At the r2SCAN+rVV10 level, the titanium(10-11)–1L-ZrSe3 interface (remark: the sheet didn't stay whole) shows an unrelaxed work of separation W_sep of 5.43 J/m^2, an interlayer distance of 1.76 Å, a work function Φ of the contact of 4.18 eV and a shift of the vacuum level caused by the 2D overlayer of 1.23 eV.
According to PBEsol+DMFT, Cu4NiSi2S7 (C2) has a maximum long-time d-shell magnetic moment in the paramagnetic phase of 0.787 Bohr magnetons and a largest instantaneous d-shell magnetic moment of 1.068 Bohr magnetons.
At the r2SCAN+U level, BaVOF4 (Fdd2) shows an axial strain ε_a (%) at a volume strain of 1% of 0.38, a relative change in lattice constant b (%) for a volume expansion of 1% of 0.34 and a percent expansion of the c axis for 1% volume expansion of 0.28.
According to r²SCAN, TmAuGe (P63mc) has a ΔE_f of -0.90 eV/atom.